DFT results

formula & symmetry & system & functional & remark & most positive stable charge state [e] \\
\hline
monoclinic ZrO2 & P21/c & Cl on O's site next to Sc on Zr's site & HSE06 & the host may rearrange around Cl_O–Sc_Zr(+4); shallow levels aren't counted & 4 \\